[r²SCAN] U2N2Se (P-3m1): zz component of the N electric-field-gradient tensor in its principal axis system = -0.43 ×10²¹ V/m², EFG asymmetry (N) = 0.00, unsigned quadrupole coupling constant (QCC) of N = 0.211 MHz, highest zero-field quadrupole resonance frequency of the N nuclei = 0.158 MHz, zz component of the Se electric-field-gradient tensor in its principal axis system = 3.29 ×10²¹ V/m², EFG asymmetry (Se) = 0.00
[r²SCAN] SrCuVSe3 (P21/m): zz component of the Sr electric-field-gradient tensor in its principal axis system = 2.76 ×10²¹ V/m², EFG asymmetry (Sr) = 0.10, unsigned quadrupole coupling constant (QCC) of Sr = 20.4 MHz, highest zero-field quadrupole resonance frequency of the Sr nuclei = 3.40 MHz, zz component of the Cu electric-field-gradient tensor in its principal axis system = 1.80 ×10²¹ V/m², EFG asymmetry (Cu) = 0.99
[r²SCAN] AgPd₆Zr (#123): imaginary dielectric function ε2 (interband only) at 0.5 eV = 44, imaginary dielectric function ε2 (interband only) at 0.75 eV = 30, imaginary dielectric function ε2 (interband only) at 1 eV = 20, imaginary dielectric function ε2 (interband only) at 1.25 eV = 16, imaginary dielectric function ε2 (interband only) at 1.5 eV = 16, imaginary dielectric function ε2 (interband only) at 2 eV = 33
[r²SCAN] Cu₂RuSc₄ (#166): bulk modulus K = 84 GPa